{"compound": "Co2O2(SO4)·3H2O", "space_group": "Cc", "method": "r2SCAN+rVV10", "volume of the conventional unit cell [Å³]": 1174, "number of formula units Z": 8, "volume per atom [Å³]": 8.150}
{"compound": "FeNbF6", "space_group": "P-1", "method": "r2SCAN+U", "volume of the unit cell (Z = 1) [Å³]": 114.1, "volume per atom [Å³]": 14.26}
{"compound": "W3MoS8", "space_group": "Imm2", "method": "r2SCAN+D3(BJ)", "volume of the unit cell [Å³]": 430.6, "number of formula units Z": 2, "volume per atom [Å³]": 17.94}
{"compound": "Pr2SnGe2", "space_group": "P4/mbm", "method": "MACE-MPA-0 (machine-learned potential)", "unit cell volume (Z = 2) [Å³]": 255.5}
{"compound": "La-Ni-Al compound LaNiAl3", "space_group": "I4mm, tetragonal", "method": "r2SCAN meta-GGA", "cell volume V (10 atoms) [Å³]": 192.6}
{"compound": "CsNb5W4Si18N36", "space_group": "P-6, hexagonal", "method": "r2SCAN meta-GGA", "unit cell volume [Å³]": 871.0, "number of atoms in the cell": 64, "volume per atom [Å³]": 13.61}
{"compound": "Ba3Mn2IrO9", "space_group": "R-3m", "method": "r2SCAN+U", "volume of the conventional unit cell (hexagonal axes, 45 atoms) [Å³]": 604.8}
{"compound": "Hg3Se2Te", "space_group": "P3m1, trigonal", "method": "Stillinger-Weber (force field)", "cell volume (Z = 2) [Å³]": 359.0, "volume per atom [Å³]": 29.92}
{"compound": "Bi3SbTe4Br4", "space_group": "Cm, monoclinic", "method": "r2SCAN+D3(BJ)", "unit cell volume [Å³]": 856.1, "number of formula units Z": 2}
{"compound": "Li2Ge3ON4", "space_group": "P21, monoclinic", "method": "r2SCAN+rVV10", "volume of the unit cell (20 atoms) [Å³]": 216.8}
{"compound": "ThAgGeSb", "space_group": "P4/nmm, tetragonal", "method": "r2SCAN meta-GGA", "cell volume [Å³]": 194.9, "number of formula units Z": 2, "volume per atom [Å³]": 24.36}
{"compound": "ReTe2", "space_group": "P63/mmc", "method": "rev-vdW-DF2", "unit cell volume (6 atoms) [Å³]": 156.4}
{"compound": "Ge2Sb2Te5", "space_group": "Cm, monoclinic", "method": "r2SCAN meta-GGA", "conventional cell volume [Å³]": 572.4, "number of formula units Z": 2, "volume per atom [Å³]": 31.80}
{"compound": "Hf3As2S4", "space_group": "P-3m1", "method": "r2SCAN+rVV10", "unit cell volume (Z = 1) [Å³]": 203.9, "volume per atom [Å³]": 22.66}
{"compound": "In6SbP3As2", "space_group": "P3m1", "method": "DFT-LDA", "volume of the unit cell (Z = 1) [Å³]": 327.5}
{"compound": "rubidium titanium vanadium fluoride (Rb4TiVF10)", "space_group": "C2/m, monoclinic", "method": "CHGNet 0.3.0 (machine-learned potential)", "conventional cell volume (Z = 2) [Å³]": 624.8, "volume per atom [Å³]": 19.52}
{"compound": "C24H26Cl14N4Si", "space_group": "C2/m, monoclinic", "method": "r2SCAN+rVV10", "cell volume V [Å³]": 1833, "number of atoms in the cell": 138}
{"compound": "Mg4Hg2Se4TeS", "space_group": "Cm, monoclinic", "method": "PET-MAD-S 1.6 (machine-learned potential)", "volume of the unit cell (Z = 2) [Å³]": 668.7}
{"compound": "titanium indium nitride (Ti3InN)", "space_group": "Cmmm, orthorhombic", "method": "AM05", "conventional cell volume [Å³]": 298.2, "number of formula units Z": 4}
{"compound": "Fe-Pt-Co compound FePt2Co", "space_group": "Pmmm, orthorhombic", "method": "HSE06 hybrid DFT", "volume of the unit cell (Z = 1) [Å³]": 56.42}
{"compound": "GeAs2S2Te2", "space_group": "R3m, rhombohedral", "method": "DFT-LDA", "unit cell volume (hexagonal axes, Z = 3) [Å³]": 474.7}
{"compound": "barium iron oxide (Ba2FeO4)", "space_group": "C2/m, monoclinic", "method": "r2SCAN meta-GGA", "cell volume [Å³]": 480.8, "number of formula units Z": 4}
{"compound": "Ti-Rh compound TiRh", "space_group": "Pnma, orthorhombic", "method": "r2SCAN meta-GGA", "unit cell volume [Å³]": 121.8, "number of atoms in the cell": 8}
{"compound": "NbPb2CGe2", "space_group": "P3m1, trigonal", "method": "DFT (PBEsol)", "cell volume (Z = 1) [Å³]": 131.6}
{"compound": "Sn4CGe3", "space_group": "P3m1, trigonal", "method": "DFT (PBEsol)", "cell volume (8 atoms) [Å³]": 200.7}
{"compound": "2H-CuGaO2", "space_group": "P63/mmc, hexagonal", "method": "PET-OMat-S (machine-learned potential)", "unit cell volume (Z = 2) [Å³]": 91.07}
{"compound": "samarium cobalt silicide (SmCo9Si4)", "space_group": "I4/mcm, tetragonal", "method": "DFT (PBE)", "unit-cell volume (Z = 4) [Å³]": 682.1, "volume per atom [Å³]": 12.18}
{"compound": "SiC2N4", "space_group": "Pn-3m, cubic", "method": "r2SCAN meta-GGA", "volume of the unit cell [Å³]": 293.1, "number of atoms in the cell": 14}
{"compound": "Al2SSe2", "space_group": "Immm, orthorhombic", "method": "PET-OMat-S (machine-learned potential)", "volume of the unit cell [Å³]": 202.9, "number of formula units Z": 2}
{"compound": "foordite (SnNb2O6)", "method": "revPBE+D3", "unit cell volume [Å³]": 469.1, "number of formula units Z": 4, "volume per atom [Å³]": 13.03}
{"compound": "Cs-Tl-Bi compound CsTl4Bi2", "space_group": "P42/mnm, tetragonal", "method": "r2SCAN+rVV10", "volume of the unit cell [Å³]": 497.4, "number of formula units Z": 2, "volume per atom [Å³]": 35.53}
{"compound": "Cu2MgGeTe4", "space_group": "I-42m, tetragonal", "method": "r2SCAN meta-GGA", "unit cell volume [Å³]": 455.0, "number of atoms in the cell": 16}